Simulation summary

DFT (r2SCAN) predicts that LaPS [Pnma] has a lattice constant a of 5.740 Å, a length of lattice vector b of 5.632 Å and a cell parameter along the c axis of 17.35 Å.
hybrid DFT (HSE06) gives CoMnGe [P6_3/mmc] (uniaxial [11-20] strain of -0.75%) (remark: doubtful) an atomic volume of 13.2 A^3/atom.
rSCAN gives a neutral Mo antisite on the Ti site in TaMo2TiSi4 [Pmm2] (32-atom cell, μi = μi(pure element)) (remark: doubtful: it includes the strain energy of another functional's geometry) an energy of formation of 1.03 eV.
DFT (r2SCAN) gives Sr2Pd3ZnSn4 [P-4m2] a ratio of absorption cross-section to particle volume for a small sphere suspended in water at wavelengths of 400 to 700 nm of 30 μm²/μm³ and a ratio of absorption cross-section to particle volume for a small sphere suspended in water at wavelengths of 700 to 1350 nm of 5.8 μm²/μm³.
r2SCAN+rVV10 gives Ca8SbAs5 [I-4] a Sb 5s PDOS per atom integrated over occupied states of 1.8, an occupied Sb 5s band center relative to the Fermi level of -8.38 eV, a Sb 5p PDOS per atom integrated over occupied states of 4.6, an occupied Sb 5p band center relative to the Fermi level of -1.38 eV, an As 4s PDOS per atom integrated over occupied states of 1.8 and an occupied As 4s band center relative to the Fermi level of -9.42 eV.
r2SCAN+rVV10 predicts that the Cu(001)–Ti-terminated Ti2AlC(0001) (211 MAX type) interface has a separation between the metal and substrate slabs of 2.13 Å.
DFT (r2SCAN) gives AgRh2La2 [Immm] an interband imaginary permittivity ε″ at 3 eV of 19 and an interband imaginary permittivity ε″ at 5 eV of 7.3.
r2SCAN+D3(BJ) gives a neutral Sn vacancy (10-fold site) in Yb5Sn3 [I4/mcm] (32-atom cell, Sn-rich) (remark: doubtful: it includes the strain energy of another functional's geometry) an energy of formation of 3.34 eV.
DFT (r2SCAN) predicts that Pt3EuBa4O12 [C2/m] has a calculated insulating-spin bandgap of 2.57 eV.
DFT (r2SCAN) gives Zn3Rh5 [Cmmm] an E_form of -0.23 eV atom⁻¹.
r2SCAN+U gives a (110) slab of PdFeKF6 [I4/mmm] a γ_surf of 0.56 J/m².
r2SCAN+U+rVV10 predicts that CsHgCo2Br8 [R-3] has an average atomic basin volume of cesium from Bader analysis of 37.6 Å^3, an average atomic basin volume of mercury from Bader analysis of 20.7 Å^3, an average atomic basin volume of cobalt from Bader analysis of 13.6 Å^3 and an average atomic basin volume of bromine from Bader analysis of 35.2 Å^3.